Calculated properties

Rb2C2O4 (P21/c) was studied in r²SCAN, where its enthalpy of formation equals -1.66 eV/atom. Within r²SCAN, Sc2MgS (R-3m) is found to have an enthalpy of formation of -1.04 eV/atom. Within r²SCAN, Hf$_2$FeIr$_2$CuGa$_2$ (No. 115) is found to have an average QTAIM atomic volume of Hf of 12.4 Å^3, an average QTAIM atomic volume of Fe of 13.0 Å^3, an average QTAIM atomic volume of Ir of 21.9 Å^3, an average QTAIM atomic volume of Cu of 13.2 Å^3 and an average QTAIM atomic volume of Ga of 13.1 Å^3. Within r²SCAN, Sr4NiGa3 (Pmm2) (remark: metallic, and in good metals electrons carry most of the heat) is found to have a Pugh's ratio B/G of 2.02, a compressional wave velocity of 3.50 km/s, a transverse acoustic velocity of 1.91 km/s, a mean sound speed of 2.13 km/s, a Debye temperature of 204 K and a minimum lattice thermal conductivity κ$_{min}$ of 0.42 W m⁻¹ K⁻¹. Tm5Si3C (P63/mcm) was studied in r²SCAN, where its (ρλ)_max (worst transport axis) equals 52.3 ×10⁻¹⁶ Ω m². Within r2SCAN+U, barium titanium molybdenum oxide (Ba$_3$Ti$_2$MoO$_9$) (No. 12) is found to have an electron m* (∥ b) of 0.44 m_e and an effective mass of electrons at an angle of 20° to [101] of 0.46 m_e. sodium iridium oxide (Na$_3$IrO$_4$) (No. 65) was studied in r²SCAN, where its absolute local spin moment on Ir including SOC equals 0.72 Bohr magnetons. Within r²SCAN, MgMnRh$_2$ intermetallic (No. 225) is found to have an elastic stiffness C11 of 224 GPa, an elastic stiffness C12 of 117 GPa and an elastic stiffness C44 of 103 GPa. TiC$_5$H$_5$Cl$_3$ (No. 11) was studied in r2SCAN+rVV10, where its average QTAIM atomic volume of Ti equals 8.8 Å^3, its average QTAIM atomic volume of C equals 11.0 Å^3, its average QTAIM atomic volume of H equals 6.2 Å^3 and its average QTAIM atomic volume of Cl equals 33.1 Å^3. amorphous W51Y20Pd17Al12 was studied in r²SCAN (remark: a learned potential made the glass; the alloy has partly unmixed), where its ρ equals 11.7 g cm⁻³. Within r²SCAN, NaC$_3$O$_3$ (No. 70) is found to have a pressure coefficient of the band gap dE_g/dP of -92.3 meV/GPa, a theoretical band-gap deformation potential dE_g/d ln V of 2.55 eV, a theoretical direct band gap deformation potential ∂E$_g$,dir/∂ln V of 1.65 eV and a bulk modulus of 27.6 GPa. Within r2SCAN+rVV10, a Rh(001)/AlF$_3$(01−12) stack (remark: this method failed a lab check: a work of adhesion's change between two substrates) is found to have an interfacial work of separation of 0.510 J/m2, a work of adhesion (capped at twice the metal surface energy) of 0.508 J/m2 and an equilibrium wetting angle θ$_{eq}$ of 147 deg. Within HSE, tetragonal KCsLiVTe4 (I-4) is found to have a volume of 39.5 Å^3/atom. rubidium sodium gallium iodide (RbNa$_2$GaI$_4$) (No. 10) was studied in r2SCAN+rVV10, where its enthalpy of formation equals -1.20 eV/atom. ruthenium silicide (Ru$_4$Si$_3$) (No. 62) was studied in PBEsol+DMFT at 600 K with a fixed double counting, where its magnetic-ion contribution to the states at the poorer edge of the DMFT gap (0 if there is no gap or a wide band sets it) equals 0.00 %. Within HSE, sodium yttrium chromium sulfide (Na$_3$YCr$_2$S$_6$) (No. 12) is found to have a theoretical smallest valence-to-conduction band separation at the same k-point of 2.83 eV. Within GGA-PBEsol, Ga2Sb2TeS3Se2 (P1) is found to have a bulk modulus B$_0$ of 22 GPa. Within r2SCAN with HSE06 band edges, Co on Mo's site in Sr2CaMoO6 (P21/c) (in the growth that favours it most) is found to have a formation energy ΔE$_f$ with the Fermi level at the center of the bandgap of 1.94 eV. WFeRu$_2$ intermetallic (No. 123) was studied in r²SCAN, where its L* equals 84, its color coordinate a* equals 0.00, its CIELAB yellow-blue coordinate b* equals 1 and its C* equals 1. Within r2SCAN+rVV10 with HSE06 band edges, a substitutional Mg impurity at the Ga site in chalcopyrite CuGaTe$_2$ (defect formation energy minimized over growth conditions) is found to have a formation energy at the VBM for charge state 0 of 0.63 eV and a formation energy at the VBM for charge state -1 of 0.66 eV. Al$_7$Sb$_5$As$_2$ (No. 160) (+1% (0001) biaxial strain) was studied in TASK, where its hole eff. mass (directional harmonic avg.) equals 0.297 m_e. iron silicide (Fe$_3$Si$_4$) (No. 12) was studied in r²SCAN, where its logarithmic volume derivative of the magnetic moment equals 1.42 and its bulk modulus equals 141 GPa. the TiAl3-type NbGa$_3$(001)/NaCl-type ThP(100) interface was studied in r2SCAN+rVV10, where its interfacial work of separation equals 1.71 J/m2, its minimum distance across the interface d$_{min}$ equals 2.71 Å and its Φ(NbGa$_3$) − Φ(ThP) equals 1.46 eV. Cu3Nb2N3S (P21) was studied in r2SCAN+rVV10, where its mass density equals 7.03 g cm⁻³, its E$_{hull}$ (compound itself excluded from the hull) equals 92 meV per atom, its cohesive energy of the solid equals 5.48 eV/atom and its DOS(E$_F$) equals 0.25 per eV per atom.